r2SCAN+D3(BJ) run on As1 Te2 (space group C2/m, No. 12) finished: unit cell volume (12 atoms) = 351.3 Å³, volume per atom = 29.28 Å³
DFT-r2SCAN run on Li2Cd3SiTe3S3 (space group P1) finished: cell volume V = 313.2 Å³, number of atoms in the cell = 12
DFT-PBEsol run on Mn-Fe-Co-Ni compound MnFeCo3Ni3 (space group P4mm, No. 99) finished: unit cell volume = 84.44 Å³, number of formula units Z = 1
DFT-r2SCAN run on thorium manganese germanide (ThMn2Ge2) (space group I4/mmm, No. 139) finished: volume of the unit cell = 188.9 Å³, number of atoms in the cell = 10
DFT-r2SCAN run on BaSiO3 (space group P212121) finished: cell volume V (Z = 4) = 321.6 Å³
DFT-r2SCAN run on F30 H11 Li1 N6 Sc12 (space group P1, No. 1) finished: cell volume = 721.2 Å³, number of atoms in the cell = 60
DFT-r2SCAN run on thorium titanium silicide (ThTiSi3) (space group P63/mmc, No. 194) finished: volume of the conventional unit cell (10 atoms) = 185.9 Å³
DFT-r2SCAN run on Cd2 Ge2 Se1 Te3 (space group Pmmm, No. 47) finished: unit-cell volume = 210.3 Å³, number of atoms in the cell = 8
MACE-MPA-0 (machine-learned potential) run on La-Cu-Au compound La2Cu2Au3 (space group C2/m, No. 12) finished: unit cell volume = 298.8 Å³, number of formula units Z = 2
TM run on Pb2Ga2O5 (space group Ima2) finished: unit cell volume = 493.9 Å³, number of formula units Z = 4
r2SCAN+rVV10 run on cesium technetium bromide (Cs2TcBr5) (space group P4/mmm, No. 123) finished: unit cell volume = 304.6 Å³, number of formula units Z = 1
r2SCAN+rVV10 run on yttrium niobium oxide (YNb2O6) (space group C2/m, No. 12) finished: unit-cell volume = 242.3 Å³, number of atoms in the cell = 18
DFT-PBE run on F1 N1 Sr1 Zn1 (space group P4/nmm, No. 129) finished: conventional cell volume = 117.3 Å³, number of atoms in the cell = 8, volume per atom = 14.66 Å³
r2SCAN+rVV10 run on O8 Sr1 Te3 (space group P42/m, No. 84) finished: unit cell volume (24 atoms) = 314.6 Å³, volume per atom = 13.11 Å³
r2SCAN+U run on nickel indium oxide (Ni2In2O5) (space group C2/c, No. 15) finished: volume of the unit cell (36 atoms) = 405.0 Å³
optB88-vdW run on HfNb2Al (space group P4/mmm) finished: unit cell volume = 73.90 Å³, number of formula units Z = 1